r2SCAN+U predicts that CrP4O11 (No. 14) has a site-projected magnetic moment of Cr of 3.15 μ_B.